Computed values

r2SCAN+U gives Ca4Y2Al7Cr2SiO24 (space group P1) a volume of 10.9 Å³/atom.